First-principles data

According to SevenNet-l3i5 (machine-learned potential), ZrPtGe (#216) (-3% [110] uniaxial strain) has a strain-induced change in total energy of 5.492 meV per atom and a σ$_{uniaxial}$ (tensile > 0) of -2.802 GPa.

At the PET-OMat-S (machine-learned potential) level, MnSnTa2O8 (C2/m) (+0.8% biaxial strain in the (100) plane) shows a strain-induced change in total energy of 0.753 meV per atom and a half-trace of the in-plane stress tensor (compression negative) of 0.985 GPa.

At the DFT (r2SCAN) level, NbCoSn (F-43m) (+0.75% biaxial strain in the (001) plane) shows a strain-induced change in total energy of 2.065 meV per atom and a half-trace of the in-plane stress tensor (compression negative) of 2.603 GPa.

According to MACE-MPA-0 (machine-learned potential), Hf$_{2}$ZrNb$_{3}$N$_{6}$ (#156) (under biaxial strain of -1% in the (0001) plane) has a strain-induced change in total energy of 2.180 meV per atom and a half-trace of the in-plane stress tensor (compression negative) of -3.062 GPa.

According to DFT (PBEsol), Si2GeSn (Pmm2) (+2.25% biaxial strain in the (001) plane, other dimensions held) has a strain-induced change in total energy of 11.13 meV per atom and a half-trace of the in-plane stress tensor (compression negative) of 3.249 GPa.

At the DFT (PBEsol) level, HgZn$_{3}$Se$_{2}$Te$_{2}$ (#25) (under biaxial strain of +0.5% in the (001) plane) shows a strain-induced change in total energy of 0.153 meV per atom and a half-trace of the in-plane stress tensor (compression negative) of 0.301 GPa.

According to DFT (PBEsol), wurtzite ZnS (+2.25% equibiaxial strain in (0001), other strain components zero) has a strain-induced change in total energy of 8.973 meV per atom and a half-trace of the in-plane stress tensor (compression negative) of 3.848 GPa.

At the GFN1-xTB (tight binding) level, SiSn (#160) ([1-100], [11-20] shear strain component = +5.4%) shows a strain-induced change in total energy of 4.863 meV per atom and a shear stress of 1.130 GPa.